Calculated properties

compound & space group & functional & result \\
\hline
SnInCu & F-43m, cubic & r2SCAN & shear modulus 27.0 GPa; Young's modulus 72.1 GPa; Poisson ratio 0.33; density 7.71 g/cm³; hydrostatic bulk modulus 72.6 GPa; universal anisotropy index 0.03 \\
Zn4NiCo & Cmmm, orthorhombic & r2SCAN & shear modulus 48.6 GPa; Young's modulus 124 GPa; Poisson ratio 0.28; density 7.20 g/cm³; universal anisotropy index 2.4 \\
WSrSiN4 & P1, triclinic & r2SCAN & shear modulus 51 GPa; Young's modulus 128 GPa \\
Al4RuLa & Pmma, orthorhombic & r2SCAN & shear modulus 57.2 GPa; Young's modulus 141 GPa; Poisson ratio 0.24; density 5.00 g/cm³; hydrostatic bulk modulus 87.7 GPa; universal anisotropy index 0.37 \\
La3Ca3Si4 & Amm2, orthorhombic & r2SCAN & shear modulus 40.7 GPa; Young's modulus 97.7 GPa; Poisson ratio 0.20; density 3.94 g/cm³; hydrostatic bulk modulus 54.1 GPa; universal anisotropy index 0.13 \\
Be4P2Te & I-4m2, tetragonal & r2SCAN+rVV10 & shear modulus 64 GPa; Young's modulus 153 GPa \\
Y2Au2Bi & P4/mbm & r2SCAN+rVV10 & shear modulus 27.3 GPa; Young's modulus 74.3 GPa; Poisson ratio 0.36; density 10.7 g/cm³; hydrostatic bulk modulus 88.9 GPa; universal anisotropy index 0.33 \\
SnNb4Ti & Cmmm, orthorhombic & r2SCAN & shear modulus 56.3 GPa; Young's modulus 151 GPa; Poisson ratio 0.34; density 8.11 g/cm³; hydrostatic bulk modulus 156 GPa; universal anisotropy index 0.29 \\